{"formula": "NiPt₃S₄", "sg": "Fmmm", "xc": "PBEsol+DMFT", "linear specific heat coefficient γ [mJ/(mol K²)]": 6.416}
{"formula": "NiAs-type TiAs", "case": "at 4 GPa", "xc": "PBEsol+DMFT", "linear specific heat coefficient γ [mJ/(mol K²)]": 4.828}
{"formula": "Rh₆In₂Sn₃B₂", "sg": "P-62m", "xc": "DFT (r2SCAN)", "energy above the hull (EAH) [meV per atom]": 13, "atomisation energy per atom [eV atom⁻¹]": 5.05, "DOS(EF) [per eV per atom]": 0.29, "unenhanced Sommerfeld coefficient γ [mJ/(mol K²)]": 9.0, "D_calc [g/cm³]": 9.64, "spin-orbit-corrected formation energy per atom [eV atom⁻¹]": -0.465}
{"formula": "ScTi₄In₅", "sg": "P4/mmm", "xc": "PBEsol+DMFT", "linear specific heat coefficient γ [mJ/(mol K²)]": 30.66}